Calculated properties

According to r²SCAN, NpCoGe (P-1) has an occupation n_6d per Np atom of 2.6, an E_F-referenced center of mass of the occupied Np 6d partial DOS of -2.56 eV, an occupation n_5f per Np atom of 4.1, an E_F-referenced center of mass of the occupied Np 5f partial DOS of -0.97 eV, an occupation n_3d per Co atom of 7.8 and an E_F-referenced center of mass of the occupied Co 3d partial DOS of -2.22 eV. At the r²SCAN level, KCdB₃O₆ (C2/c, no. 15) shows an occupation n_3p per K atom of 6.0, a VBM-referenced center of mass of the occupied K 3p partial DOS of -11.15 eV, an occupation n_4d per Cd atom of 9.9, a VBM-referenced center of mass of the occupied Cd 4d partial DOS of -5.73 eV, an occupation n_2p per B atom of 1.1 and a VBM-referenced center of mass of the occupied B 2p partial DOS of -4.80 eV. At the r²SCAN level, YRhO3 (C2/c) shows an occupation n_4d per Y atom of 1.2, a VBM-referenced center of mass of the occupied Y 4d partial DOS of -4.47 eV, an occupation n_4d per Rh atom of 7.3, a VBM-referenced center of mass of the occupied Rh 4d partial DOS of -2.63 eV, an occupation n_2p per O atom of 4.9 and a VBM-referenced center of mass of the occupied O 2p partial DOS of -4.14 eV. According to r²SCAN, Hf₄InGaP₂ (P-6m2, no. 187) has an occupation n_5d per Hf atom of 3.1, an E_F-referenced center of mass of the occupied Hf 5d partial DOS of -2.86 eV, an occupation n_5s per In atom of 1.2, an E_F-referenced center of mass of the occupied In 5s partial DOS of -5.60 eV, an occupation n_5p per In atom of 2.2 and an E_F-referenced center of mass of the occupied In 5p partial DOS of -2.48 eV.